Computed values

Task: estimate the r²SCAN result for Sc₃Ir₄In (Im3̄m).
Answer: magnetic moment 0.00 μB/formula unit

Task: estimate the r²SCAN result for CoNi12Rh3 (P4/mmm).
Answer: magnetic moment 14.59 μB/formula unit

Task: estimate the PBEsol result for Ti₂Co₄InAl (P4/mmm) (remark: another spin order may be lower).
Answer: magnetic moment 1.54 μB/formula unit

Task: estimate the r2SCAN+rVV10 result for KPdVO₄ (P1̄).
Answer: magnetic moment 0.00 μB/formula unit

Q: What does r²SCAN give for Ca2YNbO6 (P21/c)?
A: The magnetic moment is 0.00 μB/formula unit.

Q: What does r²SCAN give for GaCr₅S₈ (Cm)?
A: The magnetic moment is 0.00 μB/formula unit.

Task: estimate the r²SCAN result for Ta₅As₄ (I4/m).
Answer: magnetic moment 0.00 μB/formula unit

Task: estimate the r²SCAN result for ZrRh (Cmcm).
Answer: magnetic moment 0.00 μB/formula unit

Q: What does SCAN give for CsCl-type FeCo?
A: The magnetic moment is 4.74 μB/formula unit.

Task: estimate the r²SCAN result for Ga₂₇As₂₆N (P1).
Answer: magnetic moment 0.00 μB/formula unit

Q: What does HSE06+D3 give for lawrencite (FeCl2) (R-3m) (remark: D3 may have made this false; in its own antiferromagnetic order)?
A: The magnetic moment is 0.00 μB/formula unit.

Task: estimate the LDA result for VGaO₃ (P6₃/mmc).
Answer: magnetic moment 2.0 μB/formula unit